crystal & symmetry & functional & remark & result & lab value \\
\hline
MgNi$_3$In$_2$ & P6/mmm & r²SCAN & - & calculated VBM–CBM gap 0.00 eV & - \\
BaH2 & P63/mmc & r²SCAN+rVV10 & - & D$_{calc}$ 4.62 g/cm3; energy relative to the most stable decomposition products 12 meV/atom; energy of cohesion 2.95 eV per atom & BaH2 (C29, Pnma): density = 4.21 g/cm³ \\
HoCuSnCl$_6$ & P3 & r²SCAN & without LO-TO splitting & maximum zone-center phonon frequency (no LO-TO splitting) 289 cm^-1 & - \\
ScMgSi & P-62m & r²SCAN & - & maximum local magnetic moment 0.39 Bohr magnetons; J$_s$ 0.18 T; modulus of the electron spin polarization P(E$_F$) 11 % & - \\